Compound & Symmetry & Theory & Result \\
\hline
monoclinic ScFe$_{2}$Pd$_{8}$ & C2/m & r²SCAN + SOC & Fe orbital moment for magnetization along [0.21 0 1] 0.050 Bohr magnetons \\
tetragonal Nb$_{14}$FeIr & P4/mmm & r²SCAN + SOC & orbital moment of Ir for c-axis magnetisation 0.004 Bohr magnetons \\
rhombohedral La$_{2}$MnPt$_{6}$B & R$\bar{3}$m & r²SCAN + SOC & orbital moment of La for c-axis magnetisation -0.001 Bohr magnetons; orbital moment of Mn for c-axis magnetisation 0.000 Bohr magnetons; orbital moment of Pt for c-axis magnetisation 0.004 Bohr magnetons; platinum orbital moment m$_{orb}$ for S ∥ a 0.008 Bohr magnetons \\
cubic Fe$_{3}$Sn & Pm$\bar{3}$m & r²SCAN + SOC & iron orbital moment m$_{orb}$ for S ∥ a 0.057 Bohr magnetons \\
orthorhombic Y$_{2}$MnCo$_{2}$ & Immm & r²SCAN + SOC & orbital moment of Co for c-axis magnetisation 0.063 Bohr magnetons; cobalt orbital moment m$_{orb}$ for S ∥ a 0.055 Bohr magnetons \\
Y12Co6Bi & Im-3 & r²SCAN + SOC & yttrium orbital moment m$_{orb}$ for S ∥ a -0.003 Bohr magnetons; cobalt orbital moment m$_{orb}$ for S ∥ a 0.043 Bohr magnetons \\
orthorhombic Fe$_{6}$NiRh & Cmmm & r²SCAN + SOC & nickel orbital moment m$_{orb}$ for S ∥ a 0.067 Bohr magnetons; orbital moment of Ni for c-axis magnetisation 0.060 Bohr magnetons \\
CaMg14CrO16 & Pmmm & r²SCAN + SOC & orbital moment of Cr for c-axis magnetisation -0.027 Bohr magnetons \\
hexagonal CrRh$_{2}$ & P6$_{3}$/mmc & r²SCAN + SOC & orbital moment of Rh for c-axis magnetisation 0.006 Bohr magnetons \\
tetragonal Ni$_{9}$PdSb$_{2}$ & P4/mmm & r²SCAN + SOC & orbital moment of Pd for c-axis magnetisation 0.030 Bohr magnetons; palladium orbital moment m$_{orb}$ for S ∥ a 0.022 Bohr magnetons \\
tetragonal LaRh$_{2}$Cu$_{4}$ & I4/mmm & r²SCAN + SOC & lanthanum orbital moment m$_{orb}$ for S ∥ a -0.001 Bohr magnetons \\
cubic TaFe & Pm$\bar{3}$m & r²SCAN + SOC & tantalum orbital moment m$_{orb}$ for S ∥ a -0.010 Bohr magnetons; iron orbital moment m$_{orb}$ for S ∥ a 0.044 Bohr magnetons \\
tetragonal ZrFeCoGe$_{2}$ & I$\bar{4}$m2 & r²SCAN + SOC & orbital moment of Co for c-axis magnetisation 0.060 Bohr magnetons; cobalt orbital moment m$_{orb}$ for S ∥ a 0.081 Bohr magnetons \\
orthorhombic Fe$_{2}$CoAl & Immm & r²SCAN + SOC & Co orbital moment for magnetization along the b axis 0.063 Bohr magnetons; orbital moment of Co for c-axis magnetisation 0.045 Bohr magnetons \\
Rb2VS3 & Cmcm & r²SCAN + SOC & vanadium orbital moment m$_{orb}$ for S ∥ a -0.015 Bohr magnetons; orbital moment of V for c-axis magnetisation -0.015 Bohr magnetons \\
orthorhombic Mg$_{4}$CoSn & Immm & r²SCAN + SOC & Co orbital moment for magnetization along the b axis 0.066 Bohr magnetons; orbital moment of Co for c-axis magnetisation 0.068 Bohr magnetons \\
Mo2FeGaN & P4/mmm & r²SCAN + SOC & orbital moment of Mo for c-axis magnetisation 0.003 Bohr magnetons; orbital moment of Fe for c-axis magnetisation 0.055 Bohr magnetons \\
monoclinic MnZr$_{2}$TaO$_{8}$ & C2/m & r²SCAN + SOC & Mn orbital moment for magnetization along [1 0 −0.82] -0.025 Bohr magnetons \\
MnCo2ZnC & P4/mmm & r²SCAN + SOC & orbital moment of Co for c-axis magnetisation 0.038 Bohr magnetons; cobalt orbital moment m$_{orb}$ for S ∥ a 0.064 Bohr magnetons \\
orthorhombic Sr$_{2}$CoO$_{4}$ & Cmce & r²SCAN + SOC & Co orbital moment for magnetization along the b axis 0.055 Bohr magnetons; orbital moment of Co for c-axis magnetisation 0.055 Bohr magnetons \\
cubic Nb$_{3}$Co$_{2}$Si & Fd$\bar{3}$m & r²SCAN + SOC & cobalt orbital moment m$_{orb}$ for S ∥ a 0.049 Bohr magnetons \\
MoCoNi2 & I-4m2 & r²SCAN + SOC & orbital moment of Co for c-axis magnetisation 0.054 Bohr magnetons; cobalt orbital moment m$_{orb}$ for S ∥ a 0.052 Bohr magnetons \\
orthorhombic FeCo$_{2}$Ni$_{5}$ & Pbam & r²SCAN + SOC & cobalt orbital moment m$_{orb}$ for S ∥ a 0.073 Bohr magnetons; orbital moment of Co for c-axis magnetisation 0.076 Bohr magnetons \\
tetragonal Sc$_{4}$Co$_{3}$Ni & P4/mmm & r²SCAN + SOC & orbital moment of Ni for c-axis magnetisation 0.028 Bohr magnetons; nickel orbital moment m$_{orb}$ for S ∥ a 0.030 Bohr magnetons \\
monoclinic AgFeF$_{5}$ & C2/c & r²SCAN + SOC & Ag orbital moment for magnetization along [1 0 −0.58] 0.057 Bohr magnetons; Fe orbital moment for magnetization along [1 0 −0.58] 0.007 Bohr magnetons; Ag orbital moment for magnetization along the b axis 0.043 Bohr magnetons; Fe orbital moment for magnetization along the b axis 0.007 Bohr magnetons \\
tetragonal MnAg$_{3}$Au$_{4}$ & I4/mmm & r²SCAN + SOC & orbital moment of Au for c-axis magnetisation 0.010 Bohr magnetons; gold orbital moment m$_{orb}$ for S ∥ a 0.011 Bohr magnetons \\
RbNiThS3 & Cmcm & r²SCAN + SOC & nickel orbital moment m$_{orb}$ for S ∥ a 0.028 Bohr magnetons; orbital moment of Ni for c-axis magnetisation 0.073 Bohr magnetons \\
orthorhombic Ni$_{14}$IrGa & Amm2 & r²SCAN + SOC & gallium orbital moment m$_{orb}$ for S ∥ a 0.002 Bohr magnetons \\
hexagonal Nb$_{2}$FeCo$_{3}$ & P6$_{3}$/mmc & r²SCAN + SOC & niobium orbital moment m$_{orb}$ for S ∥ a 0.001 Bohr magnetons; iron orbital moment m$_{orb}$ for S ∥ a 0.047 Bohr magnetons; cobalt orbital moment m$_{orb}$ for S ∥ a 0.081 Bohr magnetons; Nb orbital moment for magnetization along [120] -0.003 Bohr magnetons; Fe orbital moment for magnetization along [120] 0.047 Bohr magnetons; Co orbital moment for magnetization along [120] 0.076 Bohr magnetons \\
CrRh4IrGa2 & P4/mmm & r²SCAN + SOC & orbital moment of Rh for c-axis magnetisation 0.008 Bohr magnetons; rhodium orbital moment m$_{orb}$ for S ∥ a 0.008 Bohr magnetons \\
MnInCrO4 & Imma & r²SCAN + SOC & chromium orbital moment m$_{orb}$ for S ∥ a -0.025 Bohr magnetons \\
tetragonal CoRh$_{4}$Ga$_{5}$ & P4/mmm & r²SCAN + SOC & orbital moment of Co for c-axis magnetisation 0.028 Bohr magnetons; cobalt orbital moment m$_{orb}$ for S ∥ a 0.039 Bohr magnetons \\